r²SCAN with HSE06 band edges predicts that Ti2Ga on InAlP2(110) (remark: this method failed its lab check) has a ΦBn of 0.80 eV and a ΦBp of 1.43 eV.

r2SCAN gives Ti4RhZn in P4/mmm an EFG tensor eigenvalue Vzz for Rh of -2.12 ×10²¹ V/m², a Rh quadrupolar asymmetry parameter ηQ of 0.00, an EFG tensor eigenvalue Vzz for Zn of -1.54 ×10²¹ V/m², a Zn quadrupolar asymmetry parameter ηQ of 0.00, an absolute value of the nuclear quadrupole coupling constant of zinc of 4.53 MHz and a highest nuclear quadrupole resonance frequency of zinc of 1.36 MHz.

r2SCAN gives AlHf4N3 in P63/mmc a spectral bandwidth of optical hyperbolicity of 0.00 eV, a chroma in the L*a*b* color space of 5, a L* value of 84.2, an a* of -4, a b* color value (+ yellow, − blue) of 3 and a minimum plasma frequency over polarization directions of 2.91 eV.

r2SCAN predicts that WMnRuGa in F-43m has a mean Bader charge on tungsten atoms of 0.57 e, a mean Bader charge on manganese atoms of 0.05 e, a mean Bader charge on ruthenium atoms of -0.90 e and a mean Bader charge on gallium atoms of 0.28 e.

PBEsol predicts that MgLaScCd in F-43m (+1% [100] uniaxial strain) has a V/N of 26 Å^3/atom.

r2SCAN predicts that crystalline Ti3ZrN4 on amorphous HfSiO4 with 2 O/nm² between them (remark: a learned potential made the glass) has a vacuum work function of the separated metal slab of 4.021 eV and an unrelaxed W_sep of 2.064 J/m².

r2SCAN gives PdSi3As2 in P1 a mean Bader charge on palladium atoms of -0.70 e, a mean Bader charge on silicon atoms of 0.87 e and a mean Bader charge on arsenic atoms of -0.96 e.

r²SCAN+rVV10 gives CrZn3P4 in C2/m a heat of formation of -0.1 eV per atom.

r²SCAN+rVV10 shifted to the HSE06 gap gives Bi2AuF12 in P-1 a long-wavelength refractive index of 1.81, a high-frequency dielectric constant of 3.27, a refractive index n (λ = 589 nm) of 2.03, a birefringence Δn at long wavelengths of 0.124, a Δn(589 nm) of 0.298 and a photon energy hν at the 1 per micron onset of direct absorption of 2.25 eV.

r2SCAN predicts that La2IrGa8 in P4/mmm has a partial DOS of La 5d states at EF per eV and La atom of 0.40, a partial DOS of La 4f states at EF per eV and La atom of 0.11, a partial DOS of Ir 5d states at EF per eV and Ir atom of 0.30, a partial DOS of Ga 4s states at EF per eV and Ga atom of 0.056 and a partial DOS of Ga 4p states at EF per eV and Ga atom of 0.24.

r2SCAN predicts that the (013) surface of VFe4 in Fmmm has an E_surf of 2.6 J/m².

r2SCAN predicts that Ta2V3Mn in R-3m has a Fermi-level density of states of 0.39 per eV per atom.

HISS+SOC predicts that Pt3Cd in Pm-3m (on the lattice of Pt3In) has a lowest zone-centre optic mode frequency (negative when imaginary) of 118.7 cm-1.

r2SCAN gives CuNi2VS4 in P-42m an electron spin polarization in an energy window around EF of -95.62 % and a max. atomic spin moment ms of 0.732 μ_B.

r²SCAN+U predicts that Cs2TlNpCl6 in Pmmn has an E above hull of 34 meV atom⁻¹ and a calculated density of 3.87 g/cc.

r²SCAN with spin–orbit coupling gives electron transport in chalcopyrite BeSiAs2 a thermopower S with 1e+18 carriers/cm³ at 300 K of -494 uV/K, a thermopower S with 1e+19 carriers/cm³ at 300 K of -299 uV/K, a thermopower S with 1e+20 carriers/cm³ at 300 K of -127 uV/K and a thermopower S with 1e+21 carriers/cm³ at 300 K of -39 uV/K.

r²SCAN+rVV10 gives SnGeO3 in R-3 an elastic stiffness C15 of -6.0 GPa.

r²SCAN+rVV10 predicts that Cs2TaNiSe4 in C2/c has a Ni-site μ_spin magnitude (incl. SOC) of 0.85 μ_B and a total spin magnetic moment with spin-orbit coupling of 1.00 μB per formula unit.

r2SCAN predicts that Li3TcH6 in Pnnm has a ρλ along the worst axis of 410 ×10⁻¹⁶ Ω m².

r²SCAN+D3(BJ) gives Zr3TiP2S4 in Pm a calculated density of 4.242 g/cc, a mean NN distance of 2.515 Å, an a-axis lattice constant of 6.271 Å, a lattice constant b of 3.624 Å, a unit-cell parameter c of 9.061 Å and an angle β between the conventional lattice vectors a and c of 103.4 degrees.

r2SCAN gives CaIrB in Cmce an ε2^inter(0.5 eV) of 57, an ε2^inter(0.75 eV) of 19, an ε2^inter(1 eV) of 21, an ε2^inter(1.25 eV) of 25, an ε2^inter(1.5 eV) of 16 and an ε2^inter(2 eV) of 12.

HISS gives Sr2N2H in C2/c a calculated energy gap of 0.0 eV.

r²SCAN with HSE06 band edges predicts that Si vacancy in La3AgSiSe7 in P63 (in the growth that favours it most) has a defect formation energy ΔHD,q (q = +2, EF = EV) of 0.56 eV, a defect formation energy ΔHD,q (q = +1, EF = EV) of 1.31 eV, a defect formation energy ΔHD,q (q = 0, EF = EV) of 2.10 eV, a defect formation energy ΔHD,q (q = -1, EF = EV) of 3.47 eV, a defect formation energy ΔHD,q (q = -2, EF = EV) of 4.32 eV and a defect formation energy ΔHD,q (q = -4, EF = EV) of 7.65 eV.

vdW-DF2 gives a neutral vacancy on the zinc sublattice in Zn2Ga3Al6 in R-3m (pure-element reservoirs, 44-atom supercell) (remark: doubtful: it includes the strain energy of another functional's geometry) a defect formation enthalpy ΔHf of -0.4 eV.

r2SCAN gives RuIrP in F-43m a DOS(EF) (with SOC) of 0.82 per eV per atom and a SOC-corrected cohesive energy of 5.72 eV per atom.

r2SCAN gives MgCdO2 in I-42d a pressure derivative of the band gap of 15.6 meV/GPa, a calculated volume deformation potential of the band gap aV of -1.80 eV, a calculated direct-gap volume deformation potential aV of -1.80 eV and an incompressibility K of 115 GPa.

r2SCAN gives Gd3Au7Sn3 in P6_3/m a Fermi-level density of states of 0.41 per eV per atom.

r²SCAN+U predicts that Na2UF6 in P-3 has an E above hull of 0.0 meV atom⁻¹ and a calculated density of 5.75 g/cc. Measurements on Na2UF6 (α, disordered fluorite type, Fm-3m) find a density of 5.08 g/cm³ (X-ray density, X-ray diffraction).

r²SCAN+rVV10 predicts that Bi2CrSe4Cl in C2/m has an E above hull of 12 meV atom⁻¹, a cohesive energy of 3.33 eV per atom, a calculated density of 6.98 g/cc and an energy of formation including the spin-orbit interaction of -0.641 eV per atom.

WC predicts that MgNi5 (100) in Cmmm (10.7 Å thick layer) has a work function of 4.2 eV.

r²SCAN with spin–orbit coupling predicts that AuScSnTe3 in P2_1/m (remark: The undoped crystal's own electrons and holes change the coefficient by 10 μV/K or more up to 10¹⁹ per cm³ at 600 K and up to 10²⁰ at 900 K, and the second set's often at heavier doping and lower temperature too. Those values hang on the gap, and on giving electrons and holes the same relaxation time. r2SCAN usually makes a gap too narrow. HSE06 gives these bands a gap of 0.54 eV) has an intrinsic electrical conductivity divided by the relaxation time at 300 K of 0.014 ×10¹⁸ per Ω m s, an intrinsic electrical conductivity divided by the relaxation time at 600 K of 0.60 ×10¹⁸ per Ω m s and an intrinsic electrical conductivity divided by the relaxation time at 900 K of 2.6 ×10¹⁸ per Ω m s.

PBEsol gives LiHfRhGe in F-43m a lowest zone-centre optic mode frequency (negative when imaginary) of 172.0 cm-1, a relative permittivity εr (electronic contribution, averaged over directions) of 17.14, a zero-frequency electronic refractive index (directional average) of 4.140 and a ne − no of 0.000.